Simulation summary

Calculations on triclinic C$_{34}$H$_{26}$ (P$\bar{1}$, #2) with r²SCAN+rVV10 yield a number of electrons in occupied 2p states per C atom of 3.1, a VBM-referenced center of mass of the occupied C 2p partial DOS of -5.77 eV, a number of electrons in occupied 1s states per H atom of 0.7 and a VBM-referenced center of mass of the occupied H 1s partial DOS of -6.40 eV.

With DFT (r2SCAN), we obtain for orthorhombic yttrium ruthenium boride Y$_2$RuB$_6$ (Pbam, #55) a number of electrons in occupied 4d states per Y atom of 2.0, an occupied Y 4d band centre relative to E$_F$ of -4.05 eV, a number of electrons in occupied 4d states per Ru atom of 7.0, an occupied Ru 4d band centre relative to E$_F$ of -3.38 eV, a number of electrons in occupied 2p states per B atom of 2.5 and an occupied B 2p band centre relative to E$_F$ of -4.38 eV.

Calculations on triclinic C$_{10}$H$_{12}$Br$_2$O$_2$ (P$\bar{1}$, #2) with r²SCAN+rVV10 yield a number of electrons in occupied 4p states per Br atom of 5.1 and a VBM-referenced center of mass of the occupied Br 4p partial DOS of -2.46 eV.

With r²SCAN+rVV10, we obtain for CsAg2VSe4 (Ama2) a number of electrons in occupied 5p states per Cs atom of 6.0, a VBM-referenced center of mass of the occupied Cs 5p partial DOS of -8.36 eV, a number of electrons in occupied 4d states per Ag atom of 9.7, a VBM-referenced center of mass of the occupied Ag 4d partial DOS of -4.01 eV, a number of electrons in occupied 3d states per V atom of 3.8 and a VBM-referenced center of mass of the occupied V 3d partial DOS of -2.55 eV.

With r²SCAN+rVV10, we obtain for orthorhombic YbCmSe$_3$ (Cmcm, #63) a number of electrons in occupied 5d states per Yb atom of 1.9, a number of electrons in occupied 4f states per Yb atom of 13.4, an occupied Yb 4f band centre relative to E$_F$ of -1.36 eV, a Cm 6d orbital occupancy per atom of 1.9, a Cm 5f orbital occupancy per atom of 7.1 and an occupied Cm 5f band center relative to the Fermi level of -2.82 eV.

Calculations on monoclinic indium selenide bromide (P2$_1$/c, #14) with r²SCAN+rVV10 yield a number of electrons in occupied 5s states per In atom of 1.0, a VBM-referenced center of mass of the occupied In 5s partial DOS of -5.29 eV, a number of electrons in occupied 5p states per In atom of 1.5, a number of electrons in occupied 4p states per Se atom of 4.5, a VBM-referenced center of mass of the occupied Se 4p partial DOS of -1.65 eV and a number of electrons in occupied 4p states per Br atom of 5.3.

With DFT (r2SCAN), we obtain for orthorhombic intermetallic Pt$_5$Au$_3$ (Pmmm, #47) a number of electrons in occupied 5d states per Pt atom of 9.0, an occupied Pt 5d band centre relative to E$_F$ of -2.86 eV, a number of electrons in occupied 5d states per Au atom of 9.7 and an occupied Au 5d band centre relative to E$_F$ of -4.26 eV.

Calculations on monoclinic rubidium yttrium bismuth sulfide Rb$_3$YBi$_2$S$_6$ (C2/m, #12) with r²SCAN+rVV10 yield a number of electrons in occupied 4p states per Rb atom of 6.0, a VBM-referenced center of mass of the occupied Rb 4p partial DOS of -10.43 eV, a number of electrons in occupied 4d states per Y atom of 1.7, a number of electrons in occupied 6s states per Bi atom of 2.0, a VBM-referenced center of mass of the occupied Bi 6s partial DOS of -9.50 eV and a number of electrons in occupied 6p states per Bi atom of 2.1.

With DFT (r2SCAN), we obtain for tetragonal zirconium aluminum germanide Zr$_4$AlGe (I422, #97) a number of electrons in occupied 4p states per Ge atom of 3.1 and an occupied Ge 4p band centre relative to E$_F$ of -2.70 eV.

Calculations on hexagonal intermetallic LaAgPb (P6$_3$mc, #186) with DFT (r2SCAN) yield a number of electrons in occupied 5d states per La atom of 2.1, an occupied La 5d band centre relative to E$_F$ of -2.33 eV, a number of electrons in occupied 4f states per La atom of 0.2, an occupied La 4f band centre relative to E$_F$ of -1.78 eV, a number of electrons in occupied 4d states per Ag atom of 9.7 and an occupied Ag 4d band centre relative to E$_F$ of -5.25 eV.

With DFT (r2SCAN), we obtain for orthorhombic intermetallic ScHfPt (Pnma, #62) a number of electrons in occupied 3d states per Sc atom of 1.7, an occupied Sc 3d band centre relative to E$_F$ of -1.89 eV, a number of electrons in occupied 5d states per Hf atom of 3.1, an occupied Hf 5d band centre relative to E$_F$ of -2.42 eV, a number of electrons in occupied 5d states per Pt atom of 8.8 and an occupied Pt 5d band centre relative to E$_F$ of -4.23 eV.

Calculations on hexagonal intermetallic HoPtIn (P$\bar{6}$2m, #189) with DFT (r2SCAN) yield a number of electrons in occupied 5d states per Ho atom of 2.1, an occupied Ho 5d band centre relative to E$_F$ of -2.66 eV, a number of electrons in occupied 5d states per Pt atom of 9.0, an occupied Pt 5d band centre relative to E$_F$ of -3.43 eV, a number of electrons in occupied 5s states per In atom of 1.1 and an occupied In 5s band centre relative to E$_F$ of -6.02 eV.

Calculations on monoclinic HgCrSeO$_6$ (C2, #5) with DFT (r2SCAN) yield a number of electrons in occupied 2p states per O atom of 4.8 and a VBM-referenced center of mass of the occupied O 2p partial DOS of -3.55 eV.

With DFT (r2SCAN), we obtain for orthorhombic Zr$_5$Si$_2$Bi$_2$ (Cmce, #64) a number of electrons in occupied 6p states per Bi atom of 3.6 and an occupied Bi 6p band centre relative to E$_F$ of -3.16 eV.

With DFT (r2SCAN), we obtain for monoclinic lithium protactinium tin selenide Li$_3$PaSn$_2$Se$_6$ (C2/m, #12) a number of electrons in occupied 4p states per Se atom of 4.6 and a VBM-referenced center of mass of the occupied Se 4p partial DOS of -2.65 eV.

Calculations on LaAuAsF (P4/nmm) with DFT (r2SCAN) yield a number of electrons in occupied 4s states per As atom of 1.6, an occupied As 4s band centre relative to E$_F$ of -11.35 eV, a number of electrons in occupied 4p states per As atom of 3.8, an occupied As 4p band centre relative to E$_F$ of -3.18 eV, a number of electrons in occupied 2p states per F atom of 5.5 and an occupied F 2p band centre relative to E$_F$ of -7.28 eV.

Calculations on Ti2AgN (R-3m) with DFT (r2SCAN) yield a number of electrons in occupied 3d states per Ti atom of 2.7, an occupied Ti 3d band centre relative to E$_F$ of -2.36 eV, a number of electrons in occupied 4d states per Ag atom of 9.8, an occupied Ag 4d band centre relative to E$_F$ of -4.78 eV, a number of electrons in occupied 2p states per N atom of 4.1 and an occupied N 2p band centre relative to E$_F$ of -5.67 eV.

With r²SCAN+rVV10, we obtain for rhombohedral potassium cerium titanium sulfide K$_3$Ce$_3$TiS$_8$ (R$\bar{3}$m, #166) a number of electrons in occupied 3p states per K atom of 6.0, an occupied K 3p band centre relative to E$_F$ of -14.38 eV, a number of electrons in occupied 5d states per Ce atom of 1.7 and a number of electrons in occupied 3d states per Ti atom of 2.4.

Calculations on hexagonal intermetallic BaZnSn (P6$_3$/mmc, #194) with DFT (r2SCAN) yield a number of electrons in occupied 5p states per Sn atom of 4.2 and an occupied Sn 5p band centre relative to E$_F$ of -1.74 eV.

Calculations on rhombohedral RaAm(CO$_3$)$_2$F (R$\bar{3}$m, #166) with DFT (r2SCAN) yield a number of electrons in occupied 2p states per O atom of 4.7, a VBM-referenced center of mass of the occupied O 2p partial DOS of -4.56 eV, a number of electrons in occupied 2p states per F atom of 5.7 and a VBM-referenced center of mass of the occupied F 2p partial DOS of -4.02 eV.

Calculations on monoclinic barium metatantalate (C2/m, #12) with DFT (r2SCAN) yield a number of electrons in occupied 5p states per Ba atom of 5.9, a VBM-referenced center of mass of the occupied Ba 5p partial DOS of -9.79 eV, a number of electrons in occupied 5d states per Ta atom of 2.4, a VBM-referenced center of mass of the occupied Ta 5d partial DOS of -3.25 eV, a number of electrons in occupied 2p states per O atom of 5.0 and a VBM-referenced center of mass of the occupied O 2p partial DOS of -2.01 eV.

With DFT (r2SCAN), we obtain for monoclinic barium silver magnesium fluoride BaAg$_2$MgF$_6$ (P2$_1$/c, #14) a number of electrons in occupied 4d states per Ag atom of 9.9, a VBM-referenced center of mass of the occupied Ag 4d partial DOS of -0.88 eV, a number of electrons in occupied 5p states per Ba atom of 5.9, a VBM-referenced center of mass of the occupied Ba 5p partial DOS of -10.63 eV, a number of electrons in occupied 2p states per F atom of 5.8 and a VBM-referenced center of mass of the occupied F 2p partial DOS of -3.36 eV.

Calculations on SrPdInGa (R3m) with DFT (r2SCAN) yield a number of electrons in occupied 4s states per Ga atom of 1.3, an occupied Ga 4s band centre relative to E$_F$ of -6.33 eV, a number of electrons in occupied 4p states per Ga atom of 2.4 and an occupied Ga 4p band centre relative to E$_F$ of -2.55 eV.

With r²SCAN+rVV10, we obtain for orthorhombic lanthanum bismuth arsenide La$_3$BiAs (Pnma, #62) a number of electrons in occupied 6p states per Bi atom of 3.7, an occupied Bi 6p band centre relative to E$_F$ of -2.50 eV, a number of electrons in occupied 4s states per As atom of 1.4, an occupied As 4s band centre relative to E$_F$ of -10.62 eV, a number of electrons in occupied 4p states per As atom of 3.5 and an occupied As 4p band centre relative to E$_F$ of -2.85 eV.